Simulation summary

rhombohedral Sr2Pd3Sn (R-3m, #166) was studied in r²SCAN, where its bare Drude plasma energy equals 3.92 eV, its minimum Drude plasma frequency over polarization directions equals 3.30 eV, its lowest volume plasmon energy E_p equals 10.69 eV, its plasmonic figure of merit −ε′/ε″ at 633 nm equals 0.57, its absorptance averaged over the solar spectrum in the opaque limit equals 40 % and its luminous transmittance of a 10 nm thick film equals 39 %.
CsCrOsO6 (P312) was studied in r2SCAN shifted to the HSE06 gap, where its theoretical onset–gap separation (E_onset − E_gap) equals 0.05 eV and its direct optical absorption onset E_onset at 10 μm⁻¹ equals 1.65 eV.
tetragonal NdPd2Sn2 (I4/mmm, #139) (-3% [100] uniaxial strain) was studied in PBEsol, where its magnetic moment per atom equals 0.73 μ_B/atom.
Within r²SCAN, orthorhombic Rh2GeSb (Pmn21, #31) (remark: metallic, and in good metals electrons carry most of the heat) is found to have a Pugh's ratio B/G of 2.10, a speed of sound (longitudinal) of 5.19 km s⁻¹, a transverse wave speed c_T of 2.80 km s⁻¹, a mean sound velocity v_m of 3.13 km s⁻¹, a characteristic Debye temperature Θ of 363 K and an amorphous limit of the lattice thermal conductivity of 0.91 W m-1 K-1.